Simulation summary

triclinic Sr$_2$Pt$_5$O$_{12}$ (space group P-1, No. 2) | r2SCAN+rVV10 | ΔH$_f$ -1.22 eV atom⁻¹
tetragonal YOS (space group I4/mmm, No. 139) | GGA-PBE | ΔH$_f$ -2.58 eV atom⁻¹
tetragonal PtB$_3$ (space group I4/mmm, No. 139) | GGA-PBE | ΔH$_f$ 0.35 eV atom⁻¹
orthorhombic U$_3$BN (space group Cmcm, No. 63) | r2SCAN+rVV10 | ΔH$_f$ -0.41 eV atom⁻¹
LiInGeTe4 (space group I-4) | r2SCAN+rVV10 | ΔH$_f$ -0.42 eV atom⁻¹
ZrNH (space group R-3m) | r2SCAN meta-GGA | ΔH$_f$ -1.24 eV atom⁻¹
Li2CuB (space group P-3m1) | r2SCAN+rVV10 | ΔH$_f$ 0.05 eV atom⁻¹
tiemannite (HgSe) | r2SCAN+rVV10 | ΔH$_f$ -0.23 eV atom⁻¹ [experiment: formation enthalpy -43.3 kJ/mol]
Ce3MgAlS7 (space group P63) | r2SCAN meta-GGA | ΔH$_f$ -2.08 eV atom⁻¹
orthorhombic ZrMnGe (space group Pnma, No. 62) | r2SCAN meta-GGA | ΔH$_f$ -0.71 eV atom⁻¹
orthorhombic LiFeCl$_4$ (space group Pmn2$_1$, No. 31) | GGA-PBE | ΔH$_f$ -1.18 eV atom⁻¹
rhombohedral O (space group R-3, No. 148) | r2SCAN+D4 | ΔH$_f$ 0.56 eV atom⁻¹